Calculations on orthorhombic MgCd<sub>3</sub>Te<sub>4</sub> (Amm2) with DFT-r2SCAN yield a lowest optical phonon at the zone centre (negative if imaginary) of 29.35 cm⁻¹, a mean electronic relative permittivity of 6.737 and a long-wavelength refractive index (mean over directions) of 2.596. Calculations on tetragonal Y<sub>2</sub>TiRuSi<sub>2</sub> (P-4m2) with DFT-r2SCAN yield a hydrostatic bulk modulus of 105 GPa. Calculations on InAl5P5Sb (Cm) with GFN1-xTB (tight binding) yield an elastic Debye temperature of 366.3 K. Calculations on rhombohedral MgCd<sub>3</sub>SeTe<sub>3</sub> (R3m) with SCAN+rVV10 (remark: doubtful: it includes the strain energy of another functional's geometry) yield a formation energy of -0.65 eV/atom.